With DFT (LDA), we obtain for tetragonal B7NAs6 (No. 119) (remark: doubtful: it includes the strain energy of another functional's geometry) a formation energy of 0.0 eV per atom.

With DFT (r2SCAN), we obtain for orthorhombic SrSF (No. 64) a formation energy of -2.9 eV per atom.

Calculations on tetragonal La5Zn4Al intermetallic (No. 123) with DFT (r2SCAN) yield a formation energy of -0.3 eV per atom.

Calculations on Cu3TeS2 (C2/m) with hybrid DFT (HSE06) yield a formation energy of -0.1 eV per atom.

Calculations on CuNO3 (R-3c) with DFT (r2SCAN) yield a formation energy of -0.3 eV per atom.

With DFT (r2SCAN), we obtain for tetragonal KMgHBr2 (No. 123) a formation energy of -1.3 eV per atom.

Calculations on a random alloy of SrW0.25Mo0.75O4 (I41/a) with DFT (r2SCAN) yield a formation energy of -2.8 eV per atom.

With DFT (r2SCAN), we obtain for tetragonal V5GaSi2 (vanadium gallium silicide) (No. 140) a formation energy of -0.5 eV per atom.

Calculations on monoclinic Na2FeRuO6 (sodium iron ruthenium oxide) (No. 14) with r2SCAN+U yield a formation energy of -1.4 eV per atom.

Calculations on rhombohedral PrHBr2 (No. 160) with r2SCAN+rVV10 yield a formation energy of -1.8 eV per atom.

Calculations on orthorhombic RhVO4 (rhodium vanadium oxide) (No. 30) with r2SCAN+U yield a formation energy of -1.8 eV per atom.

Calculations on trigonal Sr2TeCl2 (No. 164) with DFT (LDA) yield a formation energy of -2.6 eV per atom.

With DFT (LDA), we obtain for Li8ZrSnO8 (Amm2) (remark: doubtful: it includes the strain energy of another functional's geometry) a formation energy of -2.4 eV per atom.

Calculations on Ta2PdGa3 (P63/mmc) with DFT (r2SCAN) yield a formation energy of -0.4 eV per atom.

Calculations on ZrNbCGe (P-3m1) with PET-MAD-S 1.6 (machine-learned potential) yield a formation energy of -0.8 eV per atom.

Calculations on monoclinic CaLaAlS4 (calcium lanthanum aluminum sulfide) (No. 11) with PET-MAD-S 1.6 (machine-learned potential) yield a formation energy of -2.0 eV per atom.

Calculations on triclinic Li3TaNb2Co3Al3 (No. 1) with DFT (r2SCAN) yield a formation energy of -0.1 eV per atom.

With DFT (r2SCAN), we obtain for hexagonal CaLaNi8B2 (calcium lanthanum nickel boride) (No. 191) a formation energy of -0.4 eV per atom.

Calculations on orthorhombic YCrNbO6 (yttrium chromium niobium oxide) (No. 31) with r2SCAN+U yield a formation energy of -3.0 eV per atom.

With r2SCAN+D3(BJ), we obtain for monoclinic ordered PtSSe0.5Te0.5 (No. 11) a formation energy of -0.4 eV per atom.

With PET-OMAD-S (machine-learned potential), we obtain for orthorhombic Sc3S (scandium sulfide) (No. 63) a formation energy of -1.0 eV per atom.

Calculations on La2Ni4Sn3Sb (P-4m2) with DFT (r2SCAN) yield a formation energy of -0.6 eV per atom.

With DFT (PBEsol), we obtain for orthorhombic ordered Ga0.25Al0.75Sb (No. 25) a formation energy of -0.1 eV per atom.

With OFR2, we obtain for tetragonal CaRhAl5 intermetallic (No. 123) a formation energy of -0.5 eV per atom.